Calculated properties

| crystal | symmetry | method | result |
|---|---|---|---|
| TlTeS | P2_1/c | DFT (r2SCAN) | unit cell volume (Z = 4) 355.7 Å³ |
| Cs5H3F2 | C2/m | PET-MAD-S 1.6 (machine-learned potential) | unit cell volume 594.6 Å³; number of atoms in the cell 20 |